Simulation summary

PBEsol gives LiCu2TaSeS3 [Imm2] an energy relative to the Cm order of 1.713 meV/atom.